DFT results

Sc2PdAuGa4 (No. 38)
functional: r2SCAN meta-GGA
compression modulus: 116 GPa

Y2RhZn (P21/m)
functional: r2SCAN meta-GGA
compression modulus: 78 GPa

Mo2RuNi (No. 25)
functional: DFT (PBEsol)
compression modulus: 282 GPa

Ba3LaAl8 (No. 160)
functional: r2SCAN meta-GGA
compression modulus: 50 GPa

Ta2Pt4Ni3 (No. 12)
functional: PET-OMat-S (machine-learned potential)
compression modulus: 241 GPa

Sr2ScO3F (P4/nmm)
functional: r2SCAN meta-GGA
compression modulus: 105 GPa

Ca4ScZn5 (No. 123)
functional: r2SCAN meta-GGA
compression modulus: 43 GPa

Ca2Zn2Al (Immm)
functional: r2SCAN meta-GGA
compression modulus: 48 GPa